Simulation summary

LDA run on BaHI (P4/nmm, #129) finished: unit cell volume (6 atoms) = 158.2 Å³, volume per atom = 26.36 Å³
BLYP run on α-Nb₂C (Pnma, #62) finished: volume of the unit cell (12 atoms) = 175.6 Å³